Calculated properties

formula & symmetry & method & direction-averaged plasma frequency [eV] \\
\hline
Ge1 Si1 Te3 & No. 162 & r²SCAN+rVV10, from the Fermi surface & 2.73 \\